formula & space group & functional & net magnetic moment [μB/formula unit] \\
\hline
ilmenite AgSbO3 & R-3 & DFT (r2SCAN) & 0.00 \\